r2SCAN gives D023-ZrGa<sub>3</sub> (space group I4/mmm, #139) an RMS Fermi velocity v<sub>F</sub>,rms of 8.57 10⁵ m/s. r2SCAN gives FeIr<sub>3</sub> (space group P4/mmm, #123) an RMS Fermi velocity v<sub>F</sub>,rms of 4.52 10⁵ m/s. r2SCAN predicts that LuMo6S8 (space group R-3) has an RMS Fermi velocity v<sub>F</sub>,rms of 2.11 10⁵ m/s and a largest plasma frequency divided by the smallest of 2.11. r2SCAN gives Ba<sub>4</sub>Pd<sub>5</sub>Si<sub>3</sub> (space group R3, #146) an RMS Fermi velocity v<sub>F</sub>,rms of 2.67 10⁵ m/s. r2SCAN predicts that BaPd2Bi2 (space group P4/nmm) has an RMS Fermi velocity v<sub>F</sub>,rms of 5.15 10⁵ m/s and an ω<sub>p</sub>,mid/ω<sub>p</sub>,min of 2.6. r2SCAN predicts that Pt<sub>5</sub>P<sub>2</sub> (space group C2/c, #15) has an RMS Fermi velocity v<sub>F</sub>,rms of 4.24 10⁵ m/s. r2SCAN gives titanium(II) oxide (space group P-62m, #189) an RMS Fermi velocity v<sub>F</sub>,rms of 4.04 10⁵ m/s. r2SCAN gives FeOsIr4 (space group P4/mmm) an RMS Fermi velocity v<sub>F</sub>,rms of 4.82 10⁵ m/s. r2SCAN gives Ta<sub>6</sub>Cu<sub>4</sub>Ga<sub>3</sub> (space group P2<sub>1</sub>2<sub>1</sub>2<sub>1</sub>, #19) an RMS Fermi velocity v<sub>F</sub>,rms of 1.36 10⁵ m/s. r2SCAN gives ThMoB4 (space group Cmmm) an RMS Fermi velocity v<sub>F</sub>,rms of 3.25 10⁵ m/s. r2SCAN gives WMn<sub>2</sub>B<sub>4</sub> (space group Immm, #71) an RMS Fermi velocity v<sub>F</sub>,rms of 4.83 10⁵ m/s and an ω<sub>p</sub>↑² − ω<sub>p</sub>↓² (↑ majority spin, ↓ minority spin) of -3.3 eV². r2SCAN predicts that YNiAsO (space group P4/nmm, #129) has an RMS Fermi velocity v<sub>F</sub>,rms of 5.21 10⁵ m/s and an ω<sub>p</sub>,mid/ω<sub>p</sub>,min of 8.9. r2SCAN gives CoGa3 (space group P42/mnm) an RMS Fermi velocity v<sub>F</sub>,rms of 4.38 10⁵ m/s. r2SCAN predicts that PdPtTe3 (space group R-3m) has an RMS Fermi velocity v<sub>F</sub>,rms of 7.12 10⁵ m/s and a r2SCAN mean in-plane plasma frequency ω<sub>p</sub>,∥ of 4.62 eV. r2SCAN predicts that Ti2Rh6B (space group Fm-3m) has an RMS Fermi velocity v<sub>F</sub>,rms of 4.41 10⁵ m/s.